Simulation summary

1. Zr3N4 in C2/m: DFT-PBEsol lowest Γ-point phonon frequency excluding acoustic modes (imaginary reported as negative) 119.6 cm^-1, average linear thermal expansion coefficient at 300 K 6.387 ppm/K, Gruneisen gamma at 300 K 1.588, isobaric heat capacity at 300 K 133.49 J/(mol K), 298.15 K entropy 126.35 J/(mol K)
2. tetragonal intermetallic Ta14W in #136: DFT-r2SCAN energy above hull (E_hull) 2 meV per atom, energy of cohesion 7.98 eV per atom, DOS(EF) 0.64 per eV per atom, bare linear specific-heat coefficient γb 22.5 mJ/(mol K²), theoretical density 16.45 g/cm³, formation energy with SOC -0.025 eV per atom
3. Ba2Sr2CaTi5O15 in Pm: r2SCAN, harmonic ω_upper/ω_lower of the lowest phonon gap (r2SCAN, 1 if none) 1.18, zero-point energy (r2SCAN) 59.8 meV per atom, entropy of lattice vibrations at 298 K at the r2SCAN level 540 J/(mol K)
4. tetragonal intermetallic La5Pt2In in #140: DFT-r2SCAN energy above hull (E_hull) 13 meV per atom, energy of cohesion 5.03 eV per atom, DOS(EF) 0.88 per eV per atom, bare linear specific-heat coefficient γb 16.48 mJ/(mol K²), theoretical density 8.28 g/cm³, formation energy with SOC -0.846 eV per atom
5. amorphous Zr51Al30Y19 oxide: r2SCAN+rVV10 (remark: a learned potential made the glass) vibrational contribution to the entropy at 300 K 2.10 k_B per atom, ZPVE 73.0 meV per atom
6. trigonal Cd3Te2S in #156: r2SCAN+rVV10 V(300 K) 31.36 Å^3/atom, theoretical density at a temperature of 300 K 5.51 g/cm³, static-lattice bulk modulus 47 GPa, bulk modulus B at 0 K 46 GPa, bulk modulus B at 300 K 46 GPa, constant-pressure heat capacity at 300 K 144.6 J/(mol K)
7. orthorhombic intermetallic Ru6ZnGa5 in #65: DFT-r2SCAN energy above hull (E_hull) 34 meV per atom, energy of cohesion 4.71 eV per atom, DOS(EF) 0.79 per eV per atom, bare linear specific-heat coefficient γb 22.3 mJ/(mol K²), theoretical density 10.47 g/cm³
8. rhombohedral Cu2SF in #166: DFT-r2SCAN energy above hull (E_hull) 144 meV per atom, energy of cohesion 3.62 eV per atom, DOS(EF) 0.62 per eV per atom, bare linear specific-heat coefficient γb 5.84 mJ/(mol K²), theoretical density 4.51 g/cm³
9. orthorhombic Sr3SnOSe4 in #29: PET-MAD, harmonic, at constant volume, on a structure that the potential relaxed and DFT didn't harmonic vibrational heat capacity at T = 298 K using a machine-learning force field (MLFF) 211.5 J/(mol K)
10. luzonite-type InGa3N4: DFT-r2SCAN average linear thermal expansion coefficient at 300 K 3.822 ppm/K, Gruneisen gamma at 300 K 0.843, isobaric heat capacity at 300 K 145.28 J/(mol K), 298.15 K entropy 141.20 J/(mol K)
11. BaNb5O8 in P4/m, +0.75% biaxial strain in the (001) plane: PBEsol+DMFT electronic specific-heat coefficient γ 5.39 mJ/(mol K²)
12. La12MgCo6 in Im-3: DFT-r2SCAN energy above hull (E_hull) 52 meV per atom, energy of cohesion 4.08 eV per atom, DOS(EF) 0.87 per eV per atom, bare linear specific-heat coefficient γb 38.9 mJ/(mol K²), theoretical density 6.32 g/cm³
13. trigonal BaCuSeO6 in #149: PBEsol+DMFT electronic specific-heat coefficient γ 10.737 mJ/(mol K²)
14. tetragonal lanthanum cerium silicide (LaCeSi) in #139: DFT-r2SCAN energy above hull (E_hull) 6 meV per atom, energy of cohesion 4.80 eV per atom, DOS(EF) 1.12 per eV per atom, bare linear specific-heat coefficient γb 7.92 mJ/(mol K²), theoretical density 6.15 g/cm³
15. monoclinic calcium yttrium iridium oxide (Ca2YIrO6) in #14: DFT-r2SCAN energy above hull (E_hull) 43 meV per atom, energy of cohesion 5.84 eV per atom, DOS(EF) 0.28 per eV per atom, bare linear specific-heat coefficient γb 6.7 mJ/(mol K²), theoretical density 5.94 g/cm³, formation energy with SOC -2.614 eV per atom
16. Rb2PaW3O12 in R-3m: DFT-r2SCAN energy above hull (E_hull) 46 meV per atom, energy of cohesion 6.27 eV per atom, DOS(EF) 0.35 per eV per atom, bare linear specific-heat coefficient γb 14.8 mJ/(mol K²), theoretical density 6.49 g/cm³, formation energy with SOC -2.613 eV per atom
17. tetragonal intermetallic Ba2Ag3Au4In in #115: DFT-r2SCAN energy above hull (E_hull) 82 meV per atom, energy of cohesion 3.33 eV per atom, DOS(EF) 0.32 per eV per atom, bare linear specific-heat coefficient γb 7.5 mJ/(mol K²), theoretical density 9.87 g/cm³, formation energy with SOC -0.443 eV per atom
18. cubic intermetallic Nb3Bi in #223: DFT-r2SCAN Cv(50 K) 27.6 J/(mol K), Cv(100 K) 66.0 J/(mol K), Cv(200 K) 89.2 J/(mol K), Cv(298 K) 94.8 J/(mol K), Cv(600 K) 98.4 J/(mol K), Cv(1000 K) 99.2 J/(mol K)
19. amorphous 55.5ZnO-39.8SnO2-4.7Ga2O3 (mol%): r2SCAN+rVV10 (remark: a learned potential made the glass) vibrational contribution to the entropy at 300 K 2.59 k_B per atom, ZPVE 63.6 meV per atom
20. cubic Cs2SeCl6 in #225: r2SCAN+rVV10 S_vib(50 K) 64.8 J/(mol K), S_vib(100 K) 155.7 J/(mol K), S_vib(200 K) 284.4 J/(mol K), S_vib(298 K) 368.1 J/(mol K), S_vib(600 K) 522.0 J/(mol K), S_vib(1000 K) 635.4 J/(mol K)
21. PdNi5B2 in Immm: PBEsol+DMFT electronic specific-heat coefficient γ 12.176 mJ/(mol K²)
22. tetragonal intermetallic Na4MgIn3 in #115: DFT-r2SCAN energy above hull (E_hull) 5 meV per atom, energy of cohesion 1.85 eV per atom, DOS(EF) 0.26 per eV per atom, bare linear specific-heat coefficient γb 4.96 mJ/(mol K²), theoretical density 3.84 g/cm³
23. Y5Si4 in P21/c: DFT-r2SCAN Cv(50 K) 55.8 J/(mol K), Cv(100 K) 133.2 J/(mol K), Cv(200 K) 192.6 J/(mol K), Cv(298 K) 208.8 J/(mol K), Cv(600 K) 220.5 J/(mol K), Cv(1000 K) 223.2 J/(mol K)
24. CaAl2O(BO3)2 in R-3c: DFT-r2SCAN V(300 K) 13.12 Å^3/atom, theoretical density at a temperature of 300 K 2.40 g/cm³, static-lattice bulk modulus 109 GPa, bulk modulus B at 0 K 106 GPa, bulk modulus B at 300 K 107 GPa, constant-pressure heat capacity at 300 K 184 J/(mol K)